Simulation summary

Within r²SCAN, YRh4Zn8 (I4/mmm, no. 139) is found to have an EFG tensor eigenvalue Vzz for Y of 5.81 ×10²¹ V/m², an Y-site field-gradient asymmetry parameter of 0.00, an EFG tensor eigenvalue Vzz for Rh of -11.1 ×10²¹ V/m² and a Rh-site field-gradient asymmetry parameter of 0.20.
As on N's site in alpha-Si3N4 (P31c) (site 6c at 0.0 0.69 0.04) was studied in HSE06 (remark: further charges may be stable), where its no-phonon line energy for electron trapping by the defect in charge state +1 equals 4.91 eV, its lattice relaxation energy for electron capture by the +1 charge state equals 0.82 eV, its mean energy of the phonons coupled to electron capture by a center of charge +1 equals 79 meV, its S (Huang–Rhys, lower bound) for e⁻ capture at q = +1 equals 10.3, its classical ΔEb for nonradiative electron capture at charge +1 equals 5.09 eV and its PL band maximum ħω_max for radiative capture of a CBM electron in charge state +1 equals 4.09 eV.